Simulation summary

Q: What does r2SCAN+rVV10 give for BiSbTe (space group Pnma, #62) (at 600 K)?
A: The lattice thermal conductivity along the a axis within a single 100 nm grain is 0.41 W m⁻¹ K⁻¹, the lattice thermal conductivity κ<sub>L</sub> of an individual 100 nm crystallite along the b axis is 0.88 W m⁻¹ K⁻¹ and the c-axis lattice thermal conductivity of a single 100 nm grain is 0.24 W m⁻¹ K⁻¹.

Q: What does r2SCAN + SOC give for holes in Al<sub>4</sub>SrO<sub>7</sub> (space group Pmn2<sub>1</sub>, #31) (remark: The holes are so heavy that they may hop rather than move in bands, which the calculation assumes)?
A: The S at carrier concentration 1e+18 cm⁻³ and T = 900 K is 852 uV/K, the S at carrier concentration 1e+19 cm⁻³ and T = 900 K is 654 uV/K, the S at carrier concentration 1e+20 cm⁻³ and T = 900 K is 455 uV/K and the S at carrier concentration 1e+21 cm⁻³ and T = 900 K is 258 uV/K.

Q: What does PBEsol give for WHfZrO6 (space group P312) (remark: doubtful: the cells may be in different spin or electronic states, so their differences needn't come from the stated change)?
A: The frequency of the lowest Γ-point optical mode (negative values denote imaginary frequencies) is 52.70 cm-1.

Q: What does r2SCAN shifted to the HSE06 gap give for CaHfP<sub>2</sub>O<sub>8</sub> (space group Pnma, #62)?
A: The long-wavelength refractive index is 1.69, the high-frequency dielectric constant is 2.87, the refractive index at 589 nm is 1.71, the optical anisotropy Δn in the long-wavelength limit is 0.042, the double refraction for 589 nm light is 0.043 and the reciprocal dispersive power is 65.